First-principles data

Meep, on r2SCAN with the gap of HSE06 run on orthorhombic Tl2Nb2O7 (Ima2), gap: HSE06, wavelength: 248, period: 100, width: 30, height: 150 finished: wire-grid polarizer extinction ratio at 248 nm = 32.7 dB, WGP transmission T (λ = 248 nm) = 35 %
DFT-r2SCAN run on rhombohedral MgNi2In4 (R-3m) finished: nearest-neighbour Ni–In distance = 2.63 Å, nearest-neighbour Mg–Ni distance = 2.65 Å